{"formula": "Mg2GeO4", "sg": "Imma", "case": "no spin", "xc": "DFT (r2SCAN)", "crystal density [g cm⁻³]": 4.29, "cohesive energy [eV/atom]": 5.23, "experiment": "Mg2GeO4 (olivine, Pnma): density = 4.029 g/cm³ (single crystal, 298 K)"}
{"formula": "MnAu3Al", "sg": "Cmcm", "xc": "DFT (r2SCAN)", "crystal density [g cm⁻³]": 13.6}
{"formula": "InCuCo2MnSi", "sg": "R3m", "xc": "DFT (r2SCAN)", "crystal density [g cm⁻³]": 7.80, "energy relative to competing phases [meV/atom]": 151, "cohesive energy [eV/atom]": 4.14, "Fermi-level density of states [per eV per atom]": 0.40}
{"formula": "orthorhombic perovskite TiLaO2N", "sg": "Imma", "xc": "DFT (r2SCAN)", "crystal density [g cm⁻³]": 6.32}
{"formula": "W3In2O12", "sg": "Pbcn", "xc": "DFT (r2SCAN)", "crystal density [g cm⁻³]": 5.07, "energy relative to competing phases [meV/atom]": 9, "cohesive energy [eV/atom]": 5.86}
{"formula": "CdAg2GeSe2S2", "sg": "C2", "xc": "r2SCAN+rVV10", "crystal density [g cm⁻³]": 5.36, "energy relative to competing phases [meV/atom]": 19, "cohesive energy [eV/atom]": 3.29}
{"formula": "amorphous SiO2-MgO (molar ratio 61:39)", "xc": "a learned potential", "density (d) [g cm⁻³]": 2.510, "atomic number density [atoms/nm³]": 75.345, "average cation CN": 4.274}
{"formula": "Sc2Co3Ge", "sg": "P63/mmc", "xc": "DFT (r2SCAN)", "crystal density [g cm⁻³]": 6.51, "energy relative to competing phases [meV/atom]": 15, "cohesive energy [eV/atom]": 4.82, "Fermi-level density of states [per eV per atom]": 0.51}
{"formula": "ReMo3Si8", "sg": "P3_221", "xc": "DFT (r2SCAN)", "crystal density [g cm⁻³]": 7.30, "energy relative to competing phases [meV/atom]": 110, "cohesive energy [eV/atom]": 5.49, "Fermi-level density of states [per eV per atom]": 0.53}
{"formula": "chalcopyrite BeGeAs2", "xc": "r2SCAN+rVV10", "crystal density [g cm⁻³]": 4.91, "energy relative to competing phases [meV/atom]": -66, "cohesive energy [eV/atom]": 3.76}
{"formula": "PtPb2O6", "sg": "Pnnm", "xc": "DFT (r2SCAN)", "crystal density [g cm⁻³]": 10.10, "energy relative to competing phases [meV/atom]": 36, "cohesive energy [eV/atom]": 4.01, "Fermi-level density of states [per eV per atom]": 0.02}